Simulation summary

Ca3PtAu3 [C2/m] by r2SCAN → nearest neighbours (Pt–Au) 2.70 Å, nearest neighbours (Au–Au) 2.83 Å, nearest neighbours (Ca–Pt) 2.93 Å, nearest neighbours (Ca–Au) 2.99 Å
Ca3Ag4Bi4 [Immm] by r2SCAN+rVV10 → field gradient Vzz (Ag) 2.19 ×10²¹ V/m², field gradient's asymmetry (Ag) 0.47
Sc3RhZn2 [Cmmm] by r2SCAN → plasma frequency 4.31 eV, rms Fermi velocity 4.72 ×10⁵ m/s, resistivity times mean free path 13.1 ×10⁻¹⁶ Ω m², lowest plasma frequency 3.39 eV, highest plasma frequency 5.24 eV, resistivity times mean free path along best axis 9.25 ×10⁻¹⁶ Ω m²
RbCaBrCl2 [P4mm] by r2SCAN+rVV10 → energy above hull 28 meV/atom, cohesive energy 3.91 eV/atom, density 2.84 g/cm³
HfTi2Mo [P4/mmm] by r2SCAN → nearest neighbours (Ti–Mo) 2.70 Å, nearest neighbours (Hf–Ti) 3.02 Å
SrCaAu2As2 [P-3m1] by r2SCAN → interband ε2 (0.5 eV) 8.8, interband ε2 (0.75 eV) 10, interband ε2 (1 eV) 9.9, interband ε2 (1.25 eV) 7.9, interband ε2 (1.5 eV) 6.2, interband ε2 (2 eV) 14
Pr3Ni6Si2 [Im-3m] by r2SCAN → formation energy -0.5 eV/atom
CdLaZnIn2 [I4mm] by r2SCAN → volume 24 Å³/atom
ZrMn2As2 [I4/mmm] by MACE-MPA-0 (machine-learned potential) (remark: doubtful: it relaxed to a cell whose proportions differ from the given one's by over 8%; without LO-TO splitting) → highest zone-center phonon 303 cm-1
PbCl4 [I-42m], pressure: 4.5 GPa by HSE06+D3 (remark: without LO-TO splitting) → highest zone-center phonon 363 cm-1
LaRh2P2 [P4/nmm] by r2SCAN → superconducting temperature at other mu star (0.10) 2.2 K, superconducting temperature at other mu star (0.16) 0.59 K
C12H10Cu2N4O8 [P21/c] by r2SCAN+rVV10 → bulk modulus 18 GPa